Computed values

Task: estimate the revPBE+D3 result for grossular (Al₂Ca₃O₁₂Si₃).
Answer: B_0 159 GPa
Experimentally, it has a bulk modulus of 168 GPa (grossular garnet, adiabatic).

Task: estimate the PBE0 result for half-Heusler CoHfSb (No. 216).
Answer: B_0 159 GPa

Q: What does r²SCAN give for GaLa₂ (No. 62)?
A: The B_0 is 42 GPa.

Task: estimate the r²SCAN result for Mo₄Nb₃Ta (No. 123).
Answer: B_0 228 GPa

Task: estimate the r²SCAN result for FeNb₃Zr₂ (No. 166).
Answer: B_0 142 GPa

Q: What does r²SCAN give for VPd5 (P4/nmm)?
A: The B_0 is 185 GPa.

Task: estimate the PBEsol result for As₂BaNa₄ (No. 166).
Answer: B_0 28 GPa

Q: What does SevenNet-0 (machine-learned potential) give for AlCaGa₃O₇ (No. 1)?
A: The B_0 is 102 GPa.

Task: estimate the PBEsol result for TiTaAl2 (Cmmm).
Answer: B_0 144 GPa

Q: What does PBEsol give for Cu₄MgY (No. 216)?
A: The B_0 is 104 GPa.

Q: What does r²SCAN give for BiCu₂La₃O₈ (No. 99)?
A: The B_0 is 136 GPa.

Q: What does r²SCAN give for Ag₂Ca₃Ga₄ (No. 12)?
A: The B_0 is 54 GPa.

Task: estimate the r2SCAN+rVV10 result for TaOI2Cl (C2/m).
Answer: B_0 26 GPa

Q: What does r²SCAN give for GaNb₂Ta (No. 123)?
A: The B_0 is 183 GPa.

Task: estimate the r²SCAN result for MoTiZr (No. 74).
Answer: B_0 146 GPa

Task: estimate the r²SCAN result for C₂NbTi (No. 166).
Answer: B_0 287 GPa